Calculated properties

According to r²SCAN+rVV10, alpha'-strontium orthosilicate has a unit cell volume (Z = 4) of 383.6 Å³.

According to LDA, ScGe2SbS5 (space group P3m1) has a volume of the unit cell of 180.4 Å³ and a number of atoms in the cell of 9.

At the PET-OMat-S (machine-learned potential) level, PbPdCo2O4 (space group P2/m) shows a cell volume (8 atoms) of 93.99 Å³ and a volume per atom of 11.75 Å³.

At the PBE+U level, Gd3NdCu2Si6 (space group P6/mmm) shows a unit cell volume of 234.8 Å³ and a number of atoms in the cell of 12.